Sr2RhHg in Fm-3m / GGA-PBEsol / net moment per formula unit 0.00 μB
Ba2IrPtBr in P-6m2 / LDA / magnetic moment 0.00 μB/formula unit